compound  method  result
Pd/Pt(111) overlayer system at 50 °C with −1.7% applied strain  VASP (RPBE)  lowest exchange energy with the second layer -0.07 eV; CO adsorption energy -1.40 eV; M-CO stretch of atop CO 442 cm⁻¹; C-O stretch of atop CO 2068 cm⁻¹
Cu/Ir/Pd(111) at −0.2% strain, 190 °C  VASP (RPBE)  lowest exchange energy with the second layer 0.10 eV; CO adsorption energy -0.745 eV; M-CO stretch of atop CO 408 cm⁻¹; C-O stretch of atop CO 2045 cm⁻¹
Os(0001) at +2% strain, 160 °C, 100 Pa  VASP (RPBE)  lowest exchange energy with the second layer 0.00 eV; barrier of O + H 1.53 eV; barrier of OH + H 1.01 eV; log10 of the cleaning time in seconds 5.75
−1% strained Pd₃Zn/Rh(111) surface at 285 °C  Ours   (PBE)  lowest exchange energy with the second layer 0.41 eV; CO adsorption energy -1.53 eV; M-CO stretch of atop CO 435 cm⁻¹; C-O stretch of atop CO 2056 cm⁻¹
Pt/Ru/Ir(111) at −1% strain, 50 °C  VASP (RPBE)  lowest exchange energy with the second layer 0.58 eV; CO adsorption energy -0.941 eV; C-O stretch of atop CO 2076 cm⁻¹